DFT results

Q: What does vdW-DF3-opt1 give for C1 Si1 (P-6m2, No. 187) (-1% uniaxial strain along [11-20])?
A: The strain energy per atom is 2.074 meV atom⁻¹ and the uniaxial stress (+ tensile, − compressive) is -4.729 GPa.

Task: estimate the r2SCAN+rVV10 result for GeS2 (P42/nmc).
Answer: effective hole mass parallel to the ab plane 0.72 m_e

Task: estimate the r2SCAN result for Ni1 Pd2 (I4/mmm, No. 139).
Answer: formation energy 0.0 eV per atom

Q: What does r2SCAN+rVV10 give for K1 O4 Pt2 Rb1 (Amm2, No. 38)?
A: The DOS within ~0.2 eV of EF is 0.572 states/eV per atom.

Q: What does r2SCAN give for alpha′-Ga2S3 (Cc, No. 9)?
A: The theoretical smallest direct gap is 2.31 eV.
As measured, Ga2S3 (Cc) has a band gap of 2.8 eV.

Task: estimate the HSE06 result for thortveitite-type Mn2P2O7 (on the r2SCAN+D4 structure) (remark: on the structure from r²SCAN+D4).
Answer: electronic contribution to the dielectric constant 2.92

Q: What does r2SCAN give for MoFeGaC (P-3m1)?
A: The bulk modulus B is 193 GPa.

Q: What does r2SCAN+rVV10 give for amorphous Si54H34N12 at 2.168 g/cm³ (remark: a learned potential made the glass; this method failed its lab check; its conductivities tend to be low)?
A: The κAF(600 K) is 0.660 W/(m·K).

Q: What does r2SCAN give for Cl7 Tl1 Yb1 Zn1 (P-1, No. 2) (remark: the magnetic order is undecided)?
A: The net magnetization is 0.0 μB per atom.

Q: What does r2SCAN give for As1 Cu1 S2 (R-3, No. 148)?
A: The theoretical bandgap energy is 1.1 eV.

Q: What does r2SCAN+rVV10 give for two-layer BiOI?
A: The W_sep is 0.274 J/m^2, the shear-mode force constant per unit area is 14.6 GPa/nm and the vertical distance between the layers' facing surface atoms is 3.134 angstrom.

Task: estimate the SevenNet-l3i5+D3(BJ) (machine-learned potential) result for Dy2 O7 Si2 (C2/m, No. 12).
Answer: lowest optical phonon frequency at Γ (imaginary shown as negative) 81.61 1/cm

Task: estimate the r2SCAN result for Nb1 V8 W3 (P3m1, No. 156).
Answer: lightness (L*) 82, CIELAB a* 0.00, CIE 1976 b* coordinate -2 and C* 2

Q: What does HSE06 give for a (110) slab of Bi2 O13 P4 (C2/c, No. 15) (terminated by 2 O over Bi2O4, from the bulk band edges)?
A: The E_vac − E_CBM is 2.5 eV.

Task: estimate the HSE06+BSE result for Br2 Cl4 Se1 Tl2 (I4/mmm, No. 139) (+3% biaxial strain in the (001) plane).
Answer: binding energy Eb of the lowest-energy direct exciton 0.898 eV

Q: What does r2SCAN give for Au1 Rh1 S3 Sn1 (Cmcm, No. 63)?
A: The free-carrier plasma energy without interband screening is 1.52 eV, the smallest principal Drude plasma energy ħω_p is 1.38 eV, the lowest plasmon excitation energy is 19.24 eV, the solar energy absorption of an opaque layer is 59 %, the fraction of daylight transmitted by a 10-nm-thick film is 34 % and the width of the hyperbolic region is 0.00 eV.